DFT results

With DFT-r2SCAN, we obtain for Ag5Al (space group P-62m) a states at the Fermi level of 0.23 per eV per atom.
Calculations on K₅As₃O₁₀ (space group P2₁2₁2₁) with DFT-r2SCAN yield a volume of 17.0 Å³ per atom.
Calculations on O in Cu at 800 K with DFT-r2SCAN yield a free energy of segregation to grain boundaries of -0.779 eV, a segregation energy at the deepest site of -1.21 eV and a volume added per dissolved atom of 11.5 Å³.
Calculations on holes in Hg4Te2SeS (space group I-42m) with r2SCAN with spin–orbit coupling (remark: The undoped crystal's own electrons and holes change the coefficient by 10 μV/K or more up to 10¹⁹ per cm³ at 300 K, up to 10²⁰ at 600 K and up to 10²⁰ at 900 K, and the second set's often at heavier doping and lower temperature too. Those values, of which some even have their sign reversed, hang on the gap, and on giving electrons and holes the same relaxation time. r2SCAN usually makes a gap too narrow. HSE06 gives these bands no gap) yield a Seebeck coefficient at 900 K (doping 1e+18 per cm³) of -37 μV/K, a Seebeck coefficient at 900 K (doping 1e+19 per cm³) of -10 μV/K, a Seebeck coefficient at 900 K (doping 1e+20 per cm³) of 158 μV/K and a Seebeck coefficient at 900 K (doping 1e+21 per cm³) of 107 μV/K.
With DFT (LDA), we obtain for Rh₂CaS₆ (space group P-31m) (remark: doubtful: the average over energy may be far from the value at the Fermi level itself, and can even change the other way) a density of states within about 0.2 eV of the Fermi level of 0.432 states/eV per atom.
Calculations on CuGd₃SiS₇(11-20) (space group P6₃) (outermost layer Gd, subsurface GdS) with DFT-r2SCAN yield an outer atoms move out from slab middle (Gd) of -0.34 Å.
Calculations on FeRbH₄ (space group C2/m) with r2SCAN shifted to the HSE06 gap yield a refractive index at 589 nm (along c) of 1.21, a refractive index at 589 nm (at 21° from a) of 1.99 and a refractive index at 589 nm (at 18° from b) of 2.03.
Calculations on PdNiCo₁₄ (space group Amm2) with DFT-r2SCAN yield a net moment of 1.63 μB per atom.
Calculations on LiMnO4·3H2O (space group P63mc) with r2SCAN+rVV10 yield a rms displacement at 298 K (Li, c) of 0.132 Å, a rms displacement at 298 K (Li, perpendicular to c) of 0.143 Å, a rms displacement at 298 K (Mn, c) of 0.134 Å, a rms displacement at 298 K (Mn, perpendicular to c) of 0.099 Å, a rms displacement at 298 K (O, c) of 0.160 Å and a rms displacement at 298 K (O, perpendicular to c) of 0.132 Å.
With DFT-r2SCAN, we obtain for Pt₃Ru₂(0001) (space group R-3m) (outermost layer Pt, subsurface Pt and Ru) a work function of 5.84 eV.
Calculations on Y2Cu3AgGe4 (space group P-4m2) with DFT-r2SCAN yield an interband ε2 (3 eV) of 15 and an interband ε2 (5 eV) of 8.8.
Calculations on ScY₃C₂ (space group R-3m) with DFT-HSE06 yield an elastic constant C33 of 120.5 GPa, an elastic constant C44 of 19.04 GPa, a highest zone-centre vibration of the computed cell of 531.7 cm⁻¹, an energy of mixing from Y2C and Sc2C in the R-3m structure of 23.83 meV/atom, a Poisson's ratio (Hill average) of 0.273 and a longitudinal speed of sound in a polycrystal of 5.382 km/s.
Calculations on AlNaCs₂Cl₆ (space group Fm-3m) with DFT-HSE06 yield a computed band gap of 5.58 eV.
Calculations on La₄HF₃Cl₈ (space group Imm2) (at 1.5 GPa) with HSE06+D3 yield a longest distance from H to its first shell of neighbours of 2.372 Å and a change in volume of -6.400 %.
With DFT-HSE06, we obtain for C₃H₃O₂Br (space group Cmc2₁) a computed least direct gap of 4.07 eV and a computed band gap with spin-orbit coupling of 4.01 eV.
Calculations on Zr₃LuN₄ (space group Cmmm) with DFT-PBEsol yield a bulk modulus of 250 GPa.